Calculated properties

When Cu4MnSe4 (space group I-42m) is calculated with HSE06, the calculated band gap is 0.00 eV. We ran r²SCAN+rVV10 on Cs₄CaSn₃Cl₁₂ (space group Im3̄m, No. 229) and found that its (Vxx − Vyy)/Vzz at the Sn site is 0.00. We ran r²SCAN+rVV10 on C₁₁H₁₀Br₂O₂ (space group P1̄, No. 2) and found that its ΔEf is -0.19 eV per atom. When GeSbSe₃ (space group R3̄, No. 148) is calculated with r²SCAN+D3(BJ), the ΔEf is -0.28 eV per atom.